First-principles data

| formula | space group | case | method | remark | result |
|---|---|---|---|---|---|
| uranium rhodium silicide (U$_2$Rh$_3$Si$_5$) | Ibam, no. 72 | - | r²SCAN | - | mean Bader effective charge Q$_B$ of U 1.59 e; mean Bader effective charge Q$_B$ of Rh -1.22 e; mean Bader effective charge Q$_B$ of Si 0.10 e |
| uranium tin sulfide (USnS) | P4/nmm, no. 129 | - | HSEsol | - | average volume per atom 22.3 Å^3/atom |
| GaSb/In$_{0.0625}$Ga$_{0.9375}$As$_{0.3125}$Sb$_{0.6875}$ grown on InAs(001) | - | - | HSE06 + SOC | - | conduction band step from GaSb to In$_{0.0625}$Ga$_{0.9375}$As$_{0.3125}$Sb$_{0.6875}$ -0.331 eV; valence band step from In$_{0.0625}$Ga$_{0.9375}$As$_{0.3125}$Sb$_{0.6875}$ to GaSb 0.062 eV; calculated E$_g$(GaSb) 0.610 eV; calculated E$_g$(In$_{0.0625}$Ga$_{0.9375}$As$_{0.3125}$Sb$_{0.6875}$) 0.341 eV |
| calcium lanthanum palladium germanide (CaLaPd$_4$Ge$_2$) | P-6m2, no. 187 | - | r²SCAN | - | G-modulus 30.3 GPa; Young's modulus 80.6 GPa; Poisson ratio (ν) 0.33; mass per unit volume 7.74 g/cm3; bulk modulus −V(∂P/∂V) 72.9 GPa; Ranganathan–Ostoja-Starzewski anisotropy index 0.63 |
| PtP$_4$F$_{12}$ | I-43m, no. 217 | - | HSE | - | calculated smallest direct gap 6.40 eV; calculated electronic band gap E$_g$ with SOC included 6.34 eV; calculated SOC-corrected minimum direct gap 6.34 eV |
| CoGeOSe | Pca21 | - | r²SCAN | - | shortest Ge–O distance 1.90 Å; shortest Co–O distance 1.94 Å; shortest Co–Se distance 2.40 Å |
| Cd6S5Se | C222 | - | r²SCAN | - | lowest q = 0 optical phonon frequency ν$_{opt}$ (minus sign if imaginary) 46.43 cm^-1; Tr(κ$_L$)/3 at 300 K 9.250 W/m-K; lattice thermal conductivity (κ$_{xx}$ + κ$_{yy}$ + κ$_{zz}$)/3 at 300 K with one isotope per element 9.527 W/m-K |
| Ba$_5$Sb$_3$F | I4/mcm, no. 140 | conduction electrons | r²SCAN + SOC | The undoped crystal's own electrons and holes change the coefficient by 10 μV/K or more up to 10¹⁸ per cm³ at 900 K, and the second set's often at heavier doping and lower temperature too. Those values hang on the gap, and on giving electrons and holes the same relaxation time. r2SCAN usually makes a gap too narrow. HSE06 gives these bands a gap of 0.95 eV | maximum PF/τ at 300 K 11 ×10¹⁰ W/(m K² s); maximum PF/τ at 600 K 25 ×10¹⁰ W/(m K² s); maximum PF/τ at 900 K 32 ×10¹⁰ W/(m K² s) |
| Eu(NH$_3$)(BH$_4$)$_2$ | Pnma, no. 62 | - | r²SCAN | - | hull distance 0.0 meV/atom; energy of cohesion 3.42 eV atom⁻¹; mass per unit volume 2.54 g/cm3 |
| cesium barium protactinium sulfide (CsBa$_2$PaS$_5$) | Immm, no. 71 | - | r²SCAN+rVV10 | - | magnitude of e²qQ/h at the Ba site 34.2 MHz; highest Ba NQR frequency 18.3 MHz; EFG V$_{zz}$ (Pa) -16.0 ×10²¹ V/m²; asymmetry parameter of the electric field gradient at Pa 0.27 |
| sodium hafnium nitride (NaHf$_2$N$_3$) | Cmcm, no. 63 | - | r²SCAN | - | SOC-corrected cohesive energy 6.14 eV atom⁻¹ |
| Yb$_3$Si$_5$(10-10)/LaAsTe(101) | - | - | r²SCAN+rVV10 | this method failed a lab check: work of separation | work of separation (WoS) 1.27 J m⁻² |